Computed values

compound	space group	theory	result
K4LiPu3O8	C2/m	r2SCAN+U	oxygen 2p occupation number per atom 4.9; DOS-weighted average of E − EF over occupied O 2p states -3.98 eV
BaAl3Ge	I4mm	r²SCAN	real dielectric function ε1(633 nm) 4.3; imaginary part of the relative permittivity at 633 nm 27
P-3m1 La2O2S(0001) on P63/mmc Sc2O2S(0001), fit 2	-	r2SCAN+rVV10	work of separation (WoS) 0.860 J m⁻²; minimum distance across the interface d_min 1.98 Å; dipole potential step across the interface -1.04 eV
SrLaAgSSe2	Cmcm, No. 63	HSE06	theoretical bandgap 2.37 eV